Sc3Pt4In (space group Pmma) / r2SCAN meta-GGA / convex hull distance ΔE_hull 17 meV atom⁻¹ / cohesive energy E_c 5.81 eV/atom / electronic density of states at the Fermi level N(E_F) 0.45 per eV per atom / band value of the electronic specific heat coefficient 8.40 mJ/(mol K²) / density ρ 12.1 g cm⁻³ / formation energy E_f calculated with spin–orbit coupling (SOC) -1.125 eV/atom
Ti2Te (space group Pnnm) / r2SCAN meta-GGA / convex hull distance ΔE_hull 68 meV atom⁻¹ / cohesive energy E_c 4.40 eV/atom / electronic density of states at the Fermi level N(E_F) 0.64 per eV per atom / band value of the electronic specific heat coefficient 4.53 mJ/(mol K²) / density ρ 6.41 g cm⁻³ / formation energy E_f calculated with spin–orbit coupling (SOC) -0.516 eV/atom
Ti5Bi (space group Cmmm) / r2SCAN meta-GGA / convex hull distance ΔE_hull 19 meV atom⁻¹ / cohesive energy E_c 4.39 eV/atom / electronic density of states at the Fermi level N(E_F) 0.84 per eV per atom / band value of the electronic specific heat coefficient 11.82 mJ/(mol K²) / density ρ 6.68 g cm⁻³ / formation energy E_f calculated with spin–orbit coupling (SOC) -0.086 eV/atom
Hf2PdZn3 (space group Fmmm) / r2SCAN meta-GGA / convex hull distance ΔE_hull 54 meV atom⁻¹ / cohesive energy E_c 3.92 eV/atom / electronic density of states at the Fermi level N(E_F) 0.73 per eV per atom / band value of the electronic specific heat coefficient 10.32 mJ/(mol K²) / density ρ 11.02 g cm⁻³ / formation energy E_f calculated with spin–orbit coupling (SOC) -0.380 eV/atom
SrLa2B18 (space group P4/mmm) / r2SCAN meta-GGA / convex hull distance ΔE_hull 0.0 meV atom⁻¹ / cohesive energy E_c 6.36 eV/atom / electronic density of states at the Fermi level N(E_F) 0.09 per eV per atom / band value of the electronic specific heat coefficient 4.6 mJ/(mol K²) / density ρ 4.30 g cm⁻³
MnRhPdGa (space group I-4m2) / r2SCAN meta-GGA / convex hull distance ΔE_hull 7 meV atom⁻¹ / cohesive energy E_c 4.55 eV/atom / electronic density of states at the Fermi level N(E_F) 0.15 per eV per atom / band value of the electronic specific heat coefficient 1.36 mJ/(mol K²) / density ρ 9.85 g cm⁻³
La2Ru (space group P42/mnm) / r2SCAN meta-GGA / convex hull distance ΔE_hull 36 meV atom⁻¹ / cohesive energy E_c 5.00 eV/atom / electronic density of states at the Fermi level N(E_F) 0.39 per eV per atom / band value of the electronic specific heat coefficient 2.76 mJ/(mol K²) / density ρ 6.54 g cm⁻³
RbMg(SO4)2 (space group P-3) / r2SCAN meta-GGA / convex hull distance ΔE_hull 71 meV atom⁻¹ / cohesive energy E_c 4.42 eV/atom / electronic density of states at the Fermi level N(E_F) 0.68 per eV per atom / band value of the electronic specific heat coefficient 19.2 mJ/(mol K²) / density ρ 2.81 g cm⁻³
IrZnIn2 (space group P6_3/mmc) / r2SCAN meta-GGA / convex hull distance ΔE_hull 54 meV atom⁻¹ / cohesive energy E_c 3.59 eV/atom / electronic density of states at the Fermi level N(E_F) 0.21 per eV per atom / band value of the electronic specific heat coefficient 2.00 mJ/(mol K²) / density ρ 11 g cm⁻³ / formation energy E_f calculated with spin–orbit coupling (SOC) -0.232 eV/atom
Ce2BeSiC (space group P2_1/m) / r2SCAN meta-GGA / convex hull distance ΔE_hull 0.0 meV atom⁻¹ / cohesive energy E_c 5.31 eV/atom / electronic density of states at the Fermi level N(E_F) 1.08 per eV per atom / band value of the electronic specific heat coefficient 12.70 mJ/(mol K²) / density ρ 5.63 g cm⁻³
NiPd2S2 (space group Ibam) / r2SCAN meta-GGA / convex hull distance ΔE_hull 112 meV atom⁻¹ / cohesive energy E_c 4.05 eV/atom / electronic density of states at the Fermi level N(E_F) 0.63 per eV per atom / band value of the electronic specific heat coefficient 7.45 mJ/(mol K²) / density ρ 7.68 g cm⁻³
Y4Ru3In (space group P4/mmm) / r2SCAN meta-GGA / convex hull distance ΔE_hull 55 meV atom⁻¹ / cohesive energy E_c 5.09 eV/atom / electronic density of states at the Fermi level N(E_F) 0.54 per eV per atom / band value of the electronic specific heat coefficient 10.24 mJ/(mol K²) / density ρ 7.58 g cm⁻³
Ti3Zn (space group Pm-3n) / r2SCAN meta-GGA / convex hull distance ΔE_hull 10 meV atom⁻¹ / cohesive energy E_c 4.01 eV/atom / electronic density of states at the Fermi level N(E_F) 0.94 per eV per atom / band value of the electronic specific heat coefficient 8.84 mJ/(mol K²) / density ρ 5.43 g cm⁻³
CeThIr2P2 (space group P-3m1) / r2SCAN meta-GGA / convex hull distance ΔE_hull 0.0 meV atom⁻¹ / cohesive energy E_c 6.52 eV/atom / electronic density of states at the Fermi level N(E_F) 0.62 per eV per atom / band value of the electronic specific heat coefficient 8.76 mJ/(mol K²) / density ρ 11.51 g cm⁻³ / formation energy E_f calculated with spin–orbit coupling (SOC) -1.370 eV/atom
Ba4Zn3Ge5 (space group P-6m2) / r2SCAN meta-GGA / convex hull distance ΔE_hull 33 meV atom⁻¹ / cohesive energy E_c 3.24 eV/atom / electronic density of states at the Fermi level N(E_F) 0.24 per eV per atom / band value of the electronic specific heat coefficient 6.8 mJ/(mol K²) / density ρ 5.51 g cm⁻³
Co2Pt2O7 (space group Fd-3m) / r2SCAN+U / convex hull distance ΔE_hull 97 meV atom⁻¹ / electronic density of states at the Fermi level N(E_F) 0.35 per eV per atom / band value of the electronic specific heat coefficient 9.2 mJ/(mol K²) / density ρ 9.00 g cm⁻³ / formation energy E_f calculated with spin–orbit coupling (SOC) -0.867 eV/atom